DFT results

[DFT-r2SCAN] Ruddlesden-Popper SnBa2O4 (I4/mmm): lattice thermal conductivity along a at 300 K by the Boltzmann equation in r2SCAN = 6.70 W/(m K), lattice thermal conductivity along b at 300 K by the Boltzmann equation in r2SCAN = 6.70 W/(m K), lattice thermal conductivity along c at 300 K by the Boltzmann equation in r2SCAN = 5.01 W/(m K), free path beyond which half of the heat is carried at 300 K by the Boltzmann equation in r2SCAN = 45.2 nm, mean lattice thermal conductivity with one isotope of each element at 300 K by the Boltzmann equation in r2SCAN = 6.17 W/(m K), share of the heat-carrying phonons' scattering that is by four-phonon collisions at 300 K by the Boltzmann equation in r2SCAN = 8.2 %
[r2SCAN+rVV10] Ga5CuTe8 (P-42m): lattice thermal conductivity along a at 300 K by the Boltzmann equation in r2SCAN = 5.10 W/(m K), lattice thermal conductivity along b at 300 K by the Boltzmann equation in r2SCAN = 5.10 W/(m K), lattice thermal conductivity along c at 300 K by the Boltzmann equation in r2SCAN = 3.94 W/(m K), free path beyond which half of the heat is carried at 300 K by the Boltzmann equation in r2SCAN = 73.3 nm, mean lattice thermal conductivity with one isotope of each element at 300 K by the Boltzmann equation in r2SCAN = 4.81 W/(m K), share of the heat-carrying phonons' scattering that is by four-phonon collisions at 300 K by the Boltzmann equation in r2SCAN = 8.8 %
[DFT-r2SCAN] chalcopyrite MgSiAs2 (I-42d): lattice thermal conductivity along a at 300 K by the Boltzmann equation in r2SCAN = 20.92 W/(m K), lattice thermal conductivity along b at 300 K by the Boltzmann equation in r2SCAN = 20.92 W/(m K), lattice thermal conductivity along c at 300 K by the Boltzmann equation in r2SCAN = 21.35 W/(m K), free path beyond which half of the heat is carried at 300 K by the Boltzmann equation in r2SCAN = 232.0 nm, mean lattice thermal conductivity with one isotope of each element at 300 K by the Boltzmann equation in r2SCAN = 21.30 W/(m K), share of the heat-carrying phonons' scattering that is by four-phonon collisions at 300 K by the Boltzmann equation in r2SCAN = 11.0 %
[DFT-r2SCAN] Ba2SiSb4 (P-1) (remark: without scattering by electrons; metallic, and in good metals electrons carry most of the heat; the lattice part leaves out scattering by electrons, so may be too high): lattice thermal conductivity along a at 300 K by the Boltzmann equation in r2SCAN = 1.00 W/(m K), lattice thermal conductivity along b at 300 K by the Boltzmann equation in r2SCAN = 1.42 W/(m K), lattice thermal conductivity along c at 300 K by the Boltzmann equation in r2SCAN = 1.00 W/(m K), mean lattice thermal conductivity with one isotope of each element at 300 K by the Boltzmann equation in r2SCAN = 1.16 W/(m K), lattice thermal conductivity in its best direction at 300 K by the Boltzmann equation in r2SCAN = 1.46 W/(m K)